Ca₂Pt₄GeSi₃ (P4̄m2, tetragonal)
functional: r2SCAN
atomic volume: 17.7 Å³/atom

Ti₂MnIr₂PdAl₂ (P4̄m2, tetragonal)
functional: r2SCAN
atomic volume: 13.9 Å³/atom

CaLa2H8 (Immm)
functional: r2SCAN
atomic volume: 11.6 Å³/atom

MnSeS (P3m1, trigonal), 1/1 SL
functional: LDA
atomic volume: 16.4 Å³/atom